Computed values

Calculations on Li2ScMgSnSb (space group P3m1, #156) with r2SCAN yield a phonon mean free path at 50% cumulative lattice thermal conductivity at 300 K (BTE, r2SCAN) of 20.4 nm, a four-phonon contribution to the total scattering rate of heat-carrying phonons at 300 K (BTE, r2SCAN) of 8.8 % and a bulk-normalised phonon thermal conductivity κph/κph,bulk at grain size d = 50 nm and T = 300 K (r2SCAN) of 68 %. Calculations on YIr2O6 (space group P-31m, #162) with r2SCAN yield a phonon mean free path at 50% cumulative lattice thermal conductivity at 300 K (BTE, r2SCAN) of 33.0 nm and a four-phonon contribution to the total scattering rate of heat-carrying phonons at 300 K (BTE, r2SCAN) of 3.0 %. With r2SCAN, we obtain for Cu2AuVSe4 (space group P-42c, #112) a phonon mean free path at 50% cumulative lattice thermal conductivity at 300 K (BTE, r2SCAN) of 111.3 nm, a r2SCAN-BTE orientationally averaged lattice thermal conductivity at 300 K in the isotopically pure limit of 1.94 W/mK and a four-phonon contribution to the total scattering rate of heat-carrying phonons at 300 K (BTE, r2SCAN) of 18.6 %. With r2SCAN+rVV10, we obtain for Cd2OTe (space group I-42d, #122) a phonon mean free path at 50% cumulative lattice thermal conductivity at 300 K (BTE, r2SCAN) of 31.9 nm and a four-phonon contribution to the total scattering rate of heat-carrying phonons at 300 K (BTE, r2SCAN) of 19.0 %. Calculations on Mg3H4O (space group R-3m, #166) with r2SCAN+rVV10 yield a phonon mean free path at 50% cumulative lattice thermal conductivity at 300 K (BTE, r2SCAN) of 25.5 nm, a r2SCAN-BTE orientationally averaged lattice thermal conductivity at 300 K in the isotopically pure limit of 19.11 W/mK and a four-phonon contribution to the total scattering rate of heat-carrying phonons at 300 K (BTE, r2SCAN) of 6.0 %.